Computed values

BaRuFeS6 (P-6m2)
functional: PBEsol+DMFT
electronic heat capacity coefficient γ: 6.822 mJ/(mol K²)

Mo1 S6 Sn1 Ta1 (P3m1)
functional: PBEsol+DMFT
electronic heat capacity coefficient γ: 7.119 mJ/(mol K²)